Cu6La12O25 (C2) was studied in r2SCAN, where its rate of change of the band gap with pressure equals -21.0 meV/GPa, its calculated hydrostatic deformation potential of the gap (dE_g/dlnV) equals 3.04 eV, its calculated direct-gap volume deformation potential aV equals 2.73 eV, its logarithmic volume derivative of the magnetic moment equals 1.69 and its bulk modulus B equals 145 GPa.